Computed values

[r2SCAN] monoclinic Ca2N3Np (No. 12): unit-cell volume (Z = 4) = 355.4 Å³
[PBEsol] tetragonal MoPtTi2 (No. 123): unit-cell volume = 60.97 Å³, number of formula units Z = 1, volume per atom = 15.24 Å³
[r2SCAN+U] YFeSc2O6 (Ibca): unit-cell volume = 983.2 Å³, number of atoms in the cell = 80
[PBEsol] CaCu5-type Cu5Sr: unit-cell volume = 92.41 Å³, number of atoms in the cell = 6, volume per atom = 15.40 Å³
[PBE+U] orthorhombic Fe3Lu2O9Y (No. 36): unit-cell volume (60 atoms) = 744.0 Å³
[AM05] CaPdH4 (Immm): unit-cell volume = 125.1 Å³, number of formula units Z = 2, volume per atom = 10.42 Å³
[PBEsol] layered perovskite Sr2MoO4 (I4/mmm): unit-cell volume (Z = 2) = 193.3 Å³
[PBE] tetragonal Br2CsH2Rb3 (No. 139): unit-cell volume = 635.0 Å³, number of formula units Z = 2
[r2SCAN] orthorhombic EuIn2Rh (No. 63): unit-cell volume = 365.9 Å³, number of formula units Z = 4
[LDA] hexagonal AlIn2O6Sc (No. 187): unit-cell volume = 116.1 Å³, number of atoms in the cell = 10
[r2SCAN] orthorhombic Al2Ba2O5 (No. 71): unit-cell volume (18 atoms) = 404.5 Å³, volume per atom = 22.47 Å³
[r2SCAN+D3(BJ)+SOC] WMo5Al2 (P-4m2): unit-cell volume = 119.8 Å³, number of formula units Z = 1